Crystal  Symmetry  Theory  Unit cell volume (Z = 4) [Å³]
Sb<sub>2</sub>SiS<sub>6</sub>  No. 15  r2SCAN+rVV10  905.0